DFT results

RhPt2Cu (I4/mmm) | r2SCAN | energy above the convex hull 29 meV atom⁻¹ | cohesion energy 5.26 eV/atom | DOS at the Fermi level 1.01 per eV per atom | bare Sommerfeld coefficient 9.56 mJ/(mol K²) | mass per unit volume 16.46 g/cm^3 | ΔEf with SOC -0.089 eV/atom
tetragonal MnNb6Ru (I4/mmm) | r2SCAN | energy above the convex hull 55 meV atom⁻¹ | cohesion energy 6.10 eV/atom | DOS at the Fermi level 0.65 per eV per atom | bare Sommerfeld coefficient 12.24 mJ/(mol K²) | mass per unit volume 8.81 g/cm^3
Sc2AgS (Cmcm) | r2SCAN | energy above the convex hull 45 meV atom⁻¹ | cohesion energy 4.62 eV/atom | DOS at the Fermi level 0.51 per eV per atom | bare Sommerfeld coefficient 4.80 mJ/(mol K²) | mass per unit volume 4.94 g/cm^3
orthorhombic EuSe3Zr (Pnma) | r2SCAN | energy above the convex hull 8 meV atom⁻¹ | cohesion energy 4.96 eV/atom | DOS at the Fermi level 0.43 per eV per atom | bare Sommerfeld coefficient 5.05 mJ/(mol K²) | mass per unit volume 6.29 g/cm^3
triclinic NiO7W2 (P-1) | PET-OMat, harmonic, at constant volume, on a structure that the potential relaxed and DFT didn't | lattice specific heat Cv at 298 K (harmonic phonons, ML potential) 185 J/(mol K)
triclinic AlInSe2Te2Zn (P1) | r2SCAN+rVV10 | Cv(50 K) 68.6 J/(mol K) | Cv(100 K) 119.0 J/(mol K) | Cv(200 K) 154.7 J/(mol K) | Cv(298 K) 164.5 J/(mol K) | Cv(600 K) 172.2 J/(mol K) | Cv(1000 K) 173.6 J/(mol K)
monoclinic AgCu3 (C2/m) | r2SCAN | energy above the convex hull 95 meV atom⁻¹ | cohesion energy 3.54 eV/atom | DOS at the Fermi level 0.27 per eV per atom | bare Sommerfeld coefficient 2.52 mJ/(mol K²) | mass per unit volume 9.57 g/cm^3
stannite copper magnesium tin sulfide (Cu2MgSnS4) | r2SCAN | Cv(50 K) 54.4 J/(mol K) | Cv(100 K) 107.2 J/(mol K) | Cv(200 K) 162.4 J/(mol K) | Cv(298 K) 180.8 J/(mol K) | Cv(600 K) 194.4 J/(mol K) | Cv(1000 K) 197.6 J/(mol K)